[r2SCAN+rVV10 with HSE06 band edges] Fddd Ag2SO4(001) on Fm-3m CaF2(111): valence offset (film less substrate) = 3.08 eV, conduction offset (film less substrate) = -3.25 eV